Computed values

NiO2F (P-1) by r2SCAN+U+rVV10 -> E_above_hull 151 meV/atom, crystallographic density Dx 3.98 g/cm^3
C24H30N2O6 (P1, No. 1) by r2SCAN+rVV10 -> E_above_hull 188 meV/atom, cohesive energy 4.78 eV per atom, crystallographic density Dx 1.34 g/cm^3
BiPuCl6 (R-3) by r2SCAN+rVV10 -> E_above_hull 59 meV/atom, cohesive energy 3.58 eV per atom, crystallographic density Dx 4.76 g/cm^3, formation energy with SOC -1.744 eV per atom
BiFe(SeO3)3 (P2_12_12_1, No. 19) by r2SCAN+U -> E_above_hull 0.0 meV/atom, crystallographic density Dx 5.02 g/cm^3, formation energy with SOC -1.135 eV per atom
Rb4GeSiS6 (Cm, No. 8) by r2SCAN+rVV10 -> E_above_hull 1 meV/atom, cohesive energy 3.78 eV per atom, crystallographic density Dx 2.98 g/cm^3
Ce2CuIn8 (P4/mmm, No. 123) by r²SCAN (remark: One compound that might be among its lowest competing phases, Ce5Cu2In19 (structure by analogy, space group P4/mmm, with 26 atoms in its primitive cell), went uncalculated, so the energy above the hull may be too low) -> E_above_hull 2 meV/atom
BaCaHgSb2 (Cmc21) by r2SCAN+rVV10 -> E_above_hull 0.0 meV/atom, cohesive energy 3.16 eV per atom, crystallographic density Dx 6.34 g/cm^3, formation energy with SOC -1.020 eV per atom
tetragonal Pb3O4 by r²SCAN -> E_above_hull 0.0 meV/atom, cohesive energy 4.00 eV per atom, crystallographic density Dx 8.67 g/cm^3, formation energy with SOC -1.059 eV per atom [measured: cohesive energy = 3.3927 eV per atom (tetragonal, 0 K), density = 8.79 g/cm³ (minium), formation enthalpy = -718.4 kJ/mol (298.15 K)]
Ag2PbPuCl8 (P-1, No. 2) by r2SCAN+U -> E_above_hull 34 meV/atom, crystallographic density Dx 4.63 g/cm^3
C18H20N8NiO2 (P-1, No. 2) by r2SCAN+rVV10 -> E_above_hull 203 meV/atom, cohesive energy 4.89 eV per atom, crystallographic density Dx 1.64 g/cm^3
C14H9CuNO5 (P21) by r2SCAN+rVV10 -> E_above_hull 222 meV/atom, cohesive energy 5.38 eV per atom, crystallographic density Dx 1.97 g/cm^3
BaY2O4 (Cmcm, No. 63) by r²SCAN -> E_above_hull 44 meV/atom, cohesive energy 6.63 eV per atom, crystallographic density Dx 5.69 g/cm^3
Rb3Sm2TbTe6 (C2/m, No. 12) by r2SCAN+rVV10 (remark: 4f levels left out) -> E_above_hull 0.0 meV/atom, crystallographic density Dx 5.46 g/cm^3, formation energy with SOC -1.650 eV per atom
NaCrTi2O6 (C2/c) by r2SCAN+U -> E_above_hull 43 meV/atom, crystallographic density Dx 3.59 g/cm^3
RbSnP (P6_3mc, No. 186) by r2SCAN+rVV10 -> E_above_hull 0.0 meV/atom, cohesive energy 3.06 eV per atom, crystallographic density Dx 4.21 g/cm^3, formation energy with SOC -0.442 eV per atom
C22H36N2O8S2 (P-1) by r2SCAN+rVV10 -> E_above_hull 142 meV/atom, cohesive energy 4.51 eV per atom, crystallographic density Dx 1.43 g/cm^3
Dy2SnS5 (Pbam, No. 55) by r²SCAN (remark: 4f levels left out) -> E_above_hull 17 meV/atom, crystallographic density Dx 6.04 g/cm^3, formation energy with SOC -1.668 eV per atom
Mg5CdO6 (C2/m, No. 12) by r²SCAN -> E_above_hull 55 meV/atom, cohesive energy 4.85 eV per atom, crystallographic density Dx 4.56 g/cm^3
SrAg2GeSeS3 (P1, No. 1) by r²SCAN -> E_above_hull 5 meV/atom, cohesive energy 3.71 eV per atom, crystallographic density Dx 4.89 g/cm^3
AuInTe2 (P-1) by r2SCAN+rVV10 -> E_above_hull 44 meV/atom, cohesive energy 3.11 eV per atom, crystallographic density Dx 7.40 g/cm^3, formation energy with SOC -0.226 eV per atom
Ca3BiP (R-3c, No. 167) by r2SCAN+rVV10 -> E_above_hull 29 meV/atom, cohesive energy 3.74 eV per atom, crystallographic density Dx 3.85 g/cm^3, formation energy with SOC -1.180 eV per atom
MnP4O12 (C2/c) by r2SCAN+U -> E_above_hull 46 meV/atom, crystallographic density Dx 2.92 g/cm^3
BiAuO2 (P2_1/m, No. 11) by r²SCAN -> E_above_hull 49 meV/atom, cohesive energy 3.66 eV per atom, crystallographic density Dx 10.37 g/cm^3, formation energy with SOC -0.699 eV per atom
CsPbNpCl6 (Imma, No. 74) by r2SCAN+U -> E_above_hull 107 meV/atom, crystallographic density Dx 3.45 g/cm^3
Sr5PbBr12 (C2/m, No. 12) by r2SCAN+rVV10 -> E_above_hull 55 meV/atom, cohesive energy 3.84 eV per atom, crystallographic density Dx 4.10 g/cm^3, formation energy with SOC -2.121 eV per atom
La3Os2O10 (C2/m, No. 12) by r²SCAN -> E_above_hull 0.0 meV/atom, cohesive energy 6.30 eV per atom, crystallographic density Dx 8.04 g/cm^3, formation energy with SOC -2.544 eV per atom
BaSr2Y2Cu2PtO10 (Cm, No. 8) by r²SCAN -> E_above_hull 14 meV/atom, cohesive energy 5.52 eV per atom, crystallographic density Dx 6.52 g/cm^3, formation energy with SOC -2.425 eV per atom
LaGdV2O8 (I-4m2) by r²SCAN -> E_above_hull 10 meV/atom, cohesive energy 6.59 eV per atom, crystallographic density Dx 5.03 g/cm^3
Na3VSiO4(BO3) (P2_1/m, No. 11) by r2SCAN+U -> E_above_hull 40 meV/atom, crystallographic density Dx 2.99 g/cm^3
C15H13Cl3N3NdO (P-1) by r2SCAN+rVV10 (remark: 4f levels left out) -> E_above_hull 191 meV/atom, crystallographic density Dx 2.06 g/cm^3
Sr2CrSbO6 (C2/m) by r2SCAN+U -> E_above_hull 0.0 meV/atom, crystallographic density Dx 6.03 g/cm^3, formation energy with SOC -2.614 eV per atom
CsKGeTe3 (P-1, No. 2) by r2SCAN+rVV10 -> E_above_hull 32 meV/atom, cohesive energy 2.97 eV per atom, crystallographic density Dx 4.23 g/cm^3, formation energy with SOC -0.761 eV per atom